- trigonal Ca₃Au₄Zn₂In₂ (P3̄m1), In_Zn⁰, supercell size: 33 atoms: HSE06 near-Fermi-level density of states (DOS, window half-width ≈ 0.4 eV) 0.399 states/eV per atom
- non-crystalline O₀.₆₆₆₇Si₀.₃₃₃₃, Ni_Si, averaged over sites: HSE06 (remark: this method failed its lab check; a learned potential made the glass; HSE06 spreads holes too much in silica) (−1/0) charge transition level above the VBM 2.07 eV, (−1/0) charge transition level below the CBM 5.42 eV, (−2/−1) charge transition level above the VBM 5.33 eV, (−2/−1) charge transition level below the CBM 2.16 eV
- orthorhombic CoPO₄ (Pna2₁): r2SCAN+U average self-force constant of Co 330 N/m, average self-force constant of P 933 N/m, average self-force constant of O 345 N/m
- orthorhombic Ni₃Cu₂Zn₃ (Immm), -1.5% isotropic strain within the (001) plane: r²SCAN near-Fermi-level density of states (DOS, window half-width ≈ 0.2 eV) 0.328 states/eV per atom, strain-induced change in total energy 5.982 meV per atom, average in-plane stress (tensile positive) -5.644 GPa
- cubic NaSbF₆ (Fm3̄m), conduction-band electrons: HSE06 + SOC thermoelectric power at 600 K and a carrier density of 1e+18 cm⁻³ -559 μV K⁻¹, thermoelectric power at 600 K and a carrier density of 1e+19 cm⁻³ -362 μV K⁻¹, thermoelectric power at 600 K and a carrier density of 1e+20 cm⁻³ -176 μV K⁻¹, thermoelectric power at 600 K and a carrier density of 1e+21 cm⁻³ -51 μV K⁻¹
- orthorhombic SrPt₂In (Pmma): r²SCAN calculated electronic band gap E_g with SOC included 0.00 eV
- triclinic ZnP₄O₁₁ (P1̄): r²SCAN conduction-band effective mass at 15° from [011] 0.54 m0, effective electron mass m*_e (⊥ to that direction) 0.53 m0
- tetragonal TaVCo₂ (P4/mmm): r²SCAN number of 5d electrons per tantalum atom in filled states 4.2, mean energy of the filled tantalum 5d states measured from the Fermi level -2.83 eV, number of 3d electrons per vanadium atom in filled states 3.9, mean energy of the filled vanadium 3d states measured from the Fermi level -1.96 eV, number of 3d electrons per cobalt atom in filled states 7.7, mean energy of the filled cobalt 3d states measured from the Fermi level -2.74 eV